| crystal | space group | system | functional | remark | E_f [eV per atom] | experiment |
|---|---|---|---|---|---|---|
| Ti3VMoN5 | R3m | - | TM | doubtful: it includes the strain energy of another functional's geometry | -1.37 | - |
| V3W3Si2 | R32 | - | r2SCAN meta-GGA | - | -0.40 | - |
| Mg₂O₃Zr | P31m | - | r2SCAN meta-GGA | - | -2.84 | - |
| AsIn₃P₂ | P-3m1 | - | GGA-PBEsol | - | -0.04 | - |
| Ti2Pd2InGa | P-6m2 | - | r2SCAN meta-GGA | - | -0.56 | - |
| Ge₃Ru₇Si | P-6m2 | - | r2SCAN meta-GGA | - | -0.02 | - |
| monoclinic GeP | C2/m | - | PET-OMATPES (a learned potential that was trained on r2SCAN), at its own relaxed structure and not DFT's | - | -0.01 | formation enthalpy = -21 kJ/mol, or -0.109 eV/atom (298.15 K) |
| CsNb₃Sn₅ | P6/mmm | - | r2SCAN+rVV10 | - | -0.20 | - |
| MoS₅Se₃Sn₃ | Cm | - | GGA-PBEsol | - | -0.37 | - |
| LaMg₄Ru | Pmma | - | r2SCAN meta-GGA | - | -0.16 | - |
| La5In2Si2 | Cmce | - | r2SCAN meta-GGA | - | -0.64 | - |
| Al₂LaSi₂Sr | P-3m1 | - | TM | - | -0.55 | - |
| Ni₃Ti₂ | C2/m | - | GGA-PBEsol | - | -0.39 | - |
| Ho₂O₇Sn₂ pyrochlore | - | - | r2SCAN+rVV10 | - | -2.95 | - |
| La2Ni16Cu | R3m | - | r2SCAN meta-GGA | - | -0.12 | - |
| CaGa₄LaNi₂ | Amm2 | - | r2SCAN meta-GGA | - | -0.58 | - |
| La₃SbSi₃ | Cmcm | - | r2SCAN meta-GGA | - | -0.90 | - |
| KPbMnCl5 | C2/c | - | r2SCAN+U+rVV10 | - | -1.63 | - |
| Ba2Ag3Zn2 | C2/m | - | r2SCAN meta-GGA | - | -0.17 | - |
| Cd₅O₆Zn | P-4m2 | - | r2SCAN+D3(BJ) | - | -1.13 | - |
| Sc₁.₂₅Mn₃.₇₅Ge₃ | P6₃/mcm | random-alloy phase | r2SCAN meta-GGA | - | -0.34 | - |
| BaMgSe₆Sn₂ | C2/c | - | r2SCAN meta-GGA | - | -1.02 | - |
| CuPt₂Sc | I4/mmm | - | rev-vdW-DF2 | - | -0.87 | - |
| RuSc₃Te₂Zr₃ | P-62m | - | r2SCAN meta-GGA | - | -0.69 | - |